Computed values

| Compound | Space group | Functional | Result |
|---|---|---|---|
| monoclinic AuIn2Sr8 | C2/m, #12 | DFT-r2SCAN | mean Bader basin volume (Sr) 28.1 Å³; mean Bader basin volume (Au) 69.0 Å³; mean Bader basin volume (In) 72.0 Å³ |
| SiO2(001) (I-42d)/NaScO2(10-14) | - | r2SCAN+rVV10 with HSE06 band edges | valence offset (film less substrate) -2.29 eV; conduction offset (film less substrate) -0.25 eV |
| TaCuAu4 | P4/mmm | DFT-r2SCAN | shear modulus 40.1 GPa; Young's modulus 111 GPa; Poisson ratio 0.39; density 17.3 g/cm³; hydrostatic bulk modulus 167 GPa; universal anisotropy index 0.75 |
| hexagonal BaO4Pb3 | P-62c, #190 | DFT-r2SCAN | mean Bader charge (Ba) 1.59 e; mean Bader charge (Pb) 1.15 e; mean Bader charge (O) -1.26 e |